Computed values

CaSr2SbBr3 in P4/mmm, No. 123
functional: r2SCAN+D4
unit cell volume (7 atoms): 251.0 Å³

PtAg3Zn4 in P4/mmm
functional: r²SCAN
unit cell volume: 121.5 Å³
number of formula units Z: 1

4H-ZnSe in P63mc, No. 186
functional: PBEsol
unit cell volume: 178.8 Å³
number of atoms in the cell: 8
volume per atom: 22.35 Å³

Al3Ga2P3As2 in R3m, No. 160
functional: PBE
unit cell volume (hexagonal axes): 657.9 Å³
number of formula units Z: 3

Na4CaSi2Te6 in C2
functional: r2SCAN+rVV10
unit cell volume (26 atoms): 781.8 Å³

MgH2F4 in Pnnm, No. 58
functional: r2SCAN+rVV10
unit cell volume: 138.3 Å³
number of formula units Z: 2
volume per atom: 9.880 Å³

MnO2 in R-3m, No. 166
functional: r2SCAN+U+rVV10
unit cell volume (hexagonal axes): 103.6 Å³
number of formula units Z: 3

In6HfY in P4/mmm, No. 123
functional: r²SCAN
unit cell volume (Z = 1): 186.6 Å³
volume per atom: 23.32 Å³

SnTa8 in R-3, No. 148
functional: r²SCAN
unit cell volume (hexagonal axes): 496.8 Å³
number of atoms in the cell: 27

C40 WSi2
functional: SG4
unit cell volume (Z = 3): 119.7 Å³

Pb8S3Se4Te in P4/mmm, No. 123
functional: r²SCAN
unit cell volume: 467.0 Å³
number of formula units Z: 1
volume per atom: 29.18 Å³

SbAsO4 in I41, No. 80
functional: r²SCAN
unit cell volume: 310.6 Å³
number of formula units Z: 4